[r2SCAN] Ti4BN2 (#63): unit cell volume = 308.0 Å³, number of atoms in the cell = 28, volume per atom = 11.00 Å³
[r2SCAN] Mg4STe3 (#8): unit cell volume = 491.2 Å³, number of formula units Z = 2
[EAM (force field)] FePt2Cu (Pmmm): unit cell volume (Z = 1) = 51.34 Å³, volume per atom = 12.83 Å³
[r2SCAN+SOC] Ba2Cd2Au4ZnHg (C222): unit cell volume = 499.4 Å³, number of formula units Z = 2
[r2SCAN+U] FeVSbO6 (P42nm): unit cell volume (Z = 2) = 191.5 Å³
[r2SCAN] SrCu11 (#141): unit cell volume (48 atoms) = 655.7 Å³
[r2SCAN] Mg2Mo3O8 (#186) (remark: doubtful: the cells may differ in a second way, such as a distortion that only some of them made, so their differences needn't come from the stated change): unit cell volume (Z = 2) = 296.2 Å³, volume per atom = 11.39 Å³
[r2SCAN] TaSeS (P63/mmc): unit cell volume (12 atoms) = 254.4 Å³
[HSE06] HfZrO (#156): unit cell volume (Z = 1) = 46.82 Å³, volume per atom = 15.61 Å³
[r2SCAN+rVV10] PdCuZn (#107): unit cell volume (6 atoms) = 77.95 Å³, volume per atom = 12.99 Å³
[LDA] BaO2 (#225): unit cell volume (12 atoms) = 212.4 Å³
[AM05] TiV2C2 (#166): unit cell volume (hexagonal axes, 15 atoms) = 154.9 Å³, volume per atom = 10.33 Å³
[HSE06] Cs3TaS4 (#198): unit cell volume = 1216 Å³, number of formula units Z = 4
[r2SCAN] Bi2RuFeO6 (R3): unit cell volume (hexagonal axes) = 376.0 Å³, number of atoms in the cell = 30
[MACE-MPA-0 (machine-learned potential)] MnFe2Co4Ni5 (#47): unit cell volume = 135.2 Å³, number of formula units Z = 1, volume per atom = 11.26 Å³
[r2SCAN] VSiSb (#129): unit cell volume = 97.94 Å³, number of atoms in the cell = 6
[r2SCAN+rVV10] BaSrTh2N4 (#166): unit cell volume (hexagonal axes) = 453.8 Å³, number of formula units Z = 3, volume per atom = 18.91 Å³
[r2SCAN] Ta5CoRu5Pt (#44): unit cell volume (Z = 2) = 365.3 Å³
[SevenNet-l3i5 (machine-learned potential)] zinc-blende HfC (#216): unit cell volume (Z = 4) = 128.2 Å³
[mBEEF] MoP2 (#227): unit cell volume (24 atoms) = 1106 Å³, volume per atom = 46.08 Å³
[PBEsol] Hf12CoPt3 (#202): unit cell volume = 1196 Å³, number of formula units Z = 4, volume per atom = 18.69 Å³
[r2SCAN] Ta2V2CN (#44): unit cell volume = 149.8 Å³, number of atoms in the cell = 12
[GFN1-xTB (tight binding)] InB4As5 (#160): unit cell volume (hexagonal axes, Z = 3) = 446.9 Å³
[HSE06] CsVTe3 (#20): unit cell volume (Z = 4) = 707.3 Å³